{"formula": "Rh2SbAs", "sg": "Pmc21", "xc": "DFT-r2SCAN", "ε2 at 3 eV excluding the intraband (Drude) term": 14, "ε2 at 5 eV excluding the intraband (Drude) term": 14}
{"formula": "La4PtAu3", "sg": "Pmm2", "xc": "DFT-r2SCAN", "ε2 at 3 eV excluding the intraband (Drude) term": 7.4, "ε2 at 5 eV excluding the intraband (Drude) term": 6.5}
{"formula": "Sc4Co3Pd", "sg": "P4/mmm", "xc": "DFT-r2SCAN", "ε2 at 3 eV excluding the intraband (Drude) term": 14, "ε2 at 5 eV excluding the intraband (Drude) term": 8.6}
{"formula": "SrMnRuGe2", "sg": "I-4m2", "xc": "DFT-r2SCAN", "ε2 at 3 eV excluding the intraband (Drude) term": 13, "ε2 at 5 eV excluding the intraband (Drude) term": 6.6}
{"formula": "ZrPdAu2", "sg": "Pmmn", "xc": "DFT-r2SCAN", "ε2 at 0.5 eV excluding the intraband (Drude) term": 58, "ε2 at 0.75 eV excluding the intraband (Drude) term": 28, "ε2 at 1 eV excluding the intraband (Drude) term": 22, "ε2 at 1.25 eV excluding the intraband (Drude) term": 23, "ε2 at 1.5 eV excluding the intraband (Drude) term": 17, "ε2 at 2 eV excluding the intraband (Drude) term": 13}
{"formula": "BiCu3O4", "sg": "Pm-3n", "xc": "r²SCAN+U", "ε2 at 0.5 eV excluding the intraband (Drude) term": 16, "ε2 at 0.75 eV excluding the intraband (Drude) term": 4.1, "ε2 at 1 eV excluding the intraband (Drude) term": 2.0, "ε2 at 1.25 eV excluding the intraband (Drude) term": 0.90, "ε2 at 1.5 eV excluding the intraband (Drude) term": 0.37, "ε2 at 2 eV excluding the intraband (Drude) term": 0.28}
{"formula": "PrPtSi", "sg": "I4_1md", "xc": "DFT-r2SCAN", "ε2 at 3 eV excluding the intraband (Drude) term": 8.0, "ε2 at 5 eV excluding the intraband (Drude) term": 9.1}
{"formula": "CaRhIr", "sg": "Imma", "xc": "DFT-r2SCAN", "ε2 at 0.5 eV excluding the intraband (Drude) term": 69, "ε2 at 0.75 eV excluding the intraband (Drude) term": 47, "ε2 at 1 eV excluding the intraband (Drude) term": 38, "ε2 at 1.25 eV excluding the intraband (Drude) term": 54, "ε2 at 1.5 eV excluding the intraband (Drude) term": 61, "ε2 at 2 eV excluding the intraband (Drude) term": 28}
{"formula": "Sn3Ge2Te6", "sg": "R-3m", "xc": "r²SCAN+rVV10", "ε2 at 3 eV excluding the intraband (Drude) term": 23, "ε2 at 5 eV excluding the intraband (Drude) term": 4.4}
{"formula": "BaMg4Pd2", "sg": "P4_2/mnm", "xc": "DFT-r2SCAN", "ε2 at 0.5 eV excluding the intraband (Drude) term": 55, "ε2 at 0.75 eV excluding the intraband (Drude) term": 39, "ε2 at 1 eV excluding the intraband (Drude) term": 36, "ε2 at 1.25 eV excluding the intraband (Drude) term": 30, "ε2 at 1.5 eV excluding the intraband (Drude) term": 21, "ε2 at 2 eV excluding the intraband (Drude) term": 12}
{"formula": "PbTa3S6", "sg": "P63/mcm", "xc": "DFT-r2SCAN", "ε2 at 3 eV excluding the intraband (Drude) term": 6.9, "ε2 at 5 eV excluding the intraband (Drude) term": 10}
{"formula": "Y2Pt6B", "sg": "R-3m", "xc": "DFT-r2SCAN", "ε2 at 3 eV excluding the intraband (Drude) term": 14, "ε2 at 5 eV excluding the intraband (Drude) term": 9.8}
{"formula": "Ca2AgGa3Al4", "sg": "P-4m2", "xc": "DFT-r2SCAN", "ε2 at 0.5 eV excluding the intraband (Drude) term": 31, "ε2 at 0.75 eV excluding the intraband (Drude) term": 27, "ε2 at 1 eV excluding the intraband (Drude) term": 31, "ε2 at 1.25 eV excluding the intraband (Drude) term": 19, "ε2 at 1.5 eV excluding the intraband (Drude) term": 27, "ε2 at 2 eV excluding the intraband (Drude) term": 24}
{"formula": "Sc2Rh5B2Sb", "sg": "P4/mbm", "xc": "DFT-r2SCAN", "ε2 at 0.5 eV excluding the intraband (Drude) term": 47, "ε2 at 0.75 eV excluding the intraband (Drude) term": 29, "ε2 at 1 eV excluding the intraband (Drude) term": 24, "ε2 at 1.25 eV excluding the intraband (Drude) term": 24, "ε2 at 1.5 eV excluding the intraband (Drude) term": 20, "ε2 at 2 eV excluding the intraband (Drude) term": 18}
{"formula": "Nb3Rh2Pd", "sg": "P4/mmm", "xc": "DFT-r2SCAN", "ε2 at 3 eV excluding the intraband (Drude) term": 18, "ε2 at 5 eV excluding the intraband (Drude) term": 13}
{"formula": "BaIr2Al9", "sg": "P6/mmm", "xc": "DFT-r2SCAN", "ε2 at 3 eV excluding the intraband (Drude) term": 19, "ε2 at 5 eV excluding the intraband (Drude) term": 7.1}
{"formula": "Ni4AuAl5", "sg": "P4/mmm", "xc": "DFT-r2SCAN", "ε2 at 3 eV excluding the intraband (Drude) term": 10, "ε2 at 5 eV excluding the intraband (Drude) term": 7.6}
{"formula": "AuRh2S4", "sg": "Fd-3m", "xc": "DFT-r2SCAN", "ε2 at 3 eV excluding the intraband (Drude) term": 14, "ε2 at 5 eV excluding the intraband (Drude) term": 7.9}
{"formula": "Ti5Pt2C3", "sg": "R-3m", "xc": "DFT-r2SCAN", "ε2 at 0.5 eV excluding the intraband (Drude) term": 66, "ε2 at 0.75 eV excluding the intraband (Drude) term": 43, "ε2 at 1 eV excluding the intraband (Drude) term": 27, "ε2 at 1.25 eV excluding the intraband (Drude) term": 23, "ε2 at 1.5 eV excluding the intraband (Drude) term": 20, "ε2 at 2 eV excluding the intraband (Drude) term": 22}
{"formula": "NbV2Ir", "sg": "Ama2", "xc": "DFT-r2SCAN", "ε2 at 3 eV excluding the intraband (Drude) term": 17, "ε2 at 5 eV excluding the intraband (Drude) term": 13}
{"formula": "LaPt4In4", "sg": "P6_3/mmc", "xc": "DFT-r2SCAN", "ε2 at 3 eV excluding the intraband (Drude) term": 10, "ε2 at 5 eV excluding the intraband (Drude) term": 8.5}
{"formula": "Y2Zn2Te", "sg": "R-3m", "xc": "DFT-r2SCAN", "ε2 at 3 eV excluding the intraband (Drude) term": 9.5, "ε2 at 5 eV excluding the intraband (Drude) term": 6.3}
{"formula": "SrRh2GaSi", "sg": "P4/nmm", "xc": "DFT-r2SCAN", "ε2 at 3 eV excluding the intraband (Drude) term": 11, "ε2 at 5 eV excluding the intraband (Drude) term": 4.0}
{"formula": "Y2RhPtGa4", "sg": "Amm2", "xc": "DFT-r2SCAN", "ε2 at 3 eV excluding the intraband (Drude) term": 12, "ε2 at 5 eV excluding the intraband (Drude) term": 10}